Computed values

triclinic BaO<sub>4</sub> (space group P-1); HSE; net magnetic moment 0.00 μB/formula unit
orthorhombic Al<sub>3</sub>Fe<sub>2</sub>Mn (space group Cmmm); PBEsol+SOC; net magnetic moment 0.00 μB/formula unit
rhombohedral BiO<sub>6</sub>SbSr<sub>2</sub> (space group R-3); r²SCAN; net magnetic moment 0.00 μB/formula unit
tetragonal Fe<sub>4</sub>MnRh<sub>2</sub> (space group I4/mmm); r²SCAN; net magnetic moment 16.98 μB/formula unit
V6Fe11B5 (space group C2/m); GGA-PBE (remark: another spin order may be lower); net magnetic moment 10.67 μB/formula unit
trigonal B<sub>2</sub>MgSi<sub>2</sub> (space group P-3m1); LDA; net magnetic moment 0.00 μB/formula unit
KLaAl4Si4 (space group P-3m1); r²SCAN; net magnetic moment 0.00 μB/formula unit
triclinic Ca<sub>3</sub>O<sub>13</sub>Sr<sub>2</sub>V<sub>3</sub> (space group P-1); r2SCAN+U; net magnetic moment 0.00 μB/formula unit
hexagonal SeTe<sub>2</sub>V<sub>3</sub> (space group P6<sub>3</sub>/mmc); r2SCAN+rVV10; net magnetic moment 0.00 μB/formula unit
Mn2VP2O9 (space group I4cm); PBE+U; net magnetic moment 0.00 μB/formula unit
orthorhombic MnO<sub>6</sub>PdPt<sub>2</sub> (space group Cmmm); AM05 (remark: not the ground state); net magnetic moment 4.87 μB/formula unit
orthorhombic Co<sub>2</sub>Si (space group Pnma); HSEsol (remark: in its own antiferromagnetic order); net magnetic moment 0.00 μB/formula unit
Mg2MnI6 (space group P-31m); LDA+U (remark: other calculations of this phase find no net moment); net magnetic moment 5.00 μB/formula unit
orthorhombic AgCrCsTe<sub>2</sub> (space group Cccm); r²SCAN; net magnetic moment 0.00 μB/formula unit
triclinic SiSn<sub>4</sub> (space group P-1); r²SCAN; net magnetic moment 0.00 μB/formula unit
Pd4Ni3Ga (space group I4/mmm); MS-PBEl (remark: another spin order may be lower); net magnetic moment 3.12 μB/formula unit
hexagonal MoS<sub>8</sub>VW<sub>2</sub> (space group P-6m2); PBE+D3(BJ) (remark: another spin order may be lower); net magnetic moment 0.80 μB/formula unit
Fe2Co4PbSi (space group R-3m); RPBE (remark: another spin order may be lower); net magnetic moment 9.65 μB/formula unit
rhombohedral Ca<sub>3</sub>Ir<sub>2</sub>O<sub>9</sub> (space group R-3c); r²SCAN; net magnetic moment 0.00 μB/formula unit
tetragonal AsCaGeNi<sub>2</sub> (space group I4mm); r²SCAN; net magnetic moment 0.00 μB/formula unit
monoclinic HfOZr<sub>2</sub> (space group C2/c); r²SCAN; net magnetic moment 0.00 μB/formula unit
KCaMoF5 (space group Pmmm); r2SCAN+U; net magnetic moment 0.00 μB/formula unit
hexagonal LaCl3 (space group P63/m); r²SCAN; net magnetic moment 0.00 μB/formula unit
triclinic O<sub>24</sub>VZr<sub>11</sub> (space group P1); r2SCAN+U; net magnetic moment 1.00 μB/formula unit